First-principles data

- HfSTe (F-43m): DFT-PBEsol cell volume V 1284 Å³, number of atoms in the cell 48, volume per atom 26.75 Å³
- tribarium silicate (I4/mcm, tetragonal): DFT-r2SCAN unit-cell volume 600.5 Å³, number of formula units Z 4
- Nb6CN5 (R32, rhombohedral): DFT-HSE06 volume of the unit cell (hexagonal axes, 36 atoms) 386.9 Å³
- gallium nitride: PBE0 unit cell volume 45.44 Å³, number of formula units Z 2, volume per atom 11.36 Å³
- Bi3Pu4Sb (Pm-3m, cubic): PET-OMat-S (machine-learned potential) cell volume (Z = 1) 260.2 Å³
- Sn4Pt (P3_121, trigonal): DFT-HSE06 unit cell volume (Z = 3) 360.2 Å³, volume per atom 24.01 Å³
- BiSrCs (P4/nmm, tetragonal): DFT-PBE cell volume V (Z = 2) 308.4 Å³, volume per atom 51.40 Å³
- bismuth tellurochloride (P6_3mc, hexagonal): vdW-DF-cx unit cell volume 195.7 Å³, number of formula units Z 2, volume per atom 32.62 Å³